DFT results

Compound & Symmetry & Theory & Result \\
\hline
Ru2CrAl & P4/mmm & DFT (r2SCAN) & states at the Fermi level per eV per atom of its element (Ru 4d) 0.38; states at the Fermi level per eV per atom of its element (Cr 3d) 0.85; states at the Fermi level per eV per atom of its element (Al 3p) 0.053 \\
Ti9Zn2Al & P4/mmm & DFT (r2SCAN) & states at the Fermi level per eV per atom of its element (Ti 3d) 1.14; states at the Fermi level per eV per atom of its element (Zn 3d) 0.020; states at the Fermi level per eV per atom of its element (Al 3p) 0.10 \\
Ba3CaY3Te8 & R-3m & r2SCAN+rVV10 & states at the Fermi level per eV per atom of its element (Ba 5d) 0.43; states at the Fermi level per eV per atom of its element (Ca 3d) 0.059; states at the Fermi level per eV per atom of its element (Y 4d) 0.59; states at the Fermi level per eV per atom of its element (Te 5s) 0.001; states at the Fermi level per eV per atom of its element (Te 5p) 0.026 \\
CaPdSb & P-6m2 & DFT (r2SCAN) & states at the Fermi level per eV per atom of its element (Ca 3d) 0.20; states at the Fermi level per eV per atom of its element (Pd 4d) 0.23; states at the Fermi level per eV per atom of its element (Sb 5s) 0.017; states at the Fermi level per eV per atom of its element (Sb 5p) 0.51 \\
B2 YbAg & - & DFT (r2SCAN) & states at the Fermi level per eV per atom of its element (Yb 5d) 0.78; states at the Fermi level per eV per atom of its element (Yb 4f) 0.90; states at the Fermi level per eV per atom of its element (Ag 4d) 0.044 \\
Sr3In2Sn2 & C2/m & DFT (r2SCAN) & states at the Fermi level per eV per atom of its element (Sr 4d) 0.31; states at the Fermi level per eV per atom of its element (In 5s) 0.024; states at the Fermi level per eV per atom of its element (In 5p) 0.34; states at the Fermi level per eV per atom of its element (Sn 5s) 0.019; states at the Fermi level per eV per atom of its element (Sn 5p) 0.31 \\
FeRuIr2 & P4/mmm & DFT (r2SCAN) & states at the Fermi level per eV per atom of its element (Fe 3d) 0.57; states at the Fermi level per eV per atom of its element (Ru 4d) 0.93; states at the Fermi level per eV per atom of its element (Ir 5d) 0.53 \\
VCr5Rh6 & Immm & DFT (r2SCAN) & states at the Fermi level per eV per atom of its element (V 3d) 1.08; states at the Fermi level per eV per atom of its element (Cr 3d) 0.90; states at the Fermi level per eV per atom of its element (Rh 4d) 0.58 \\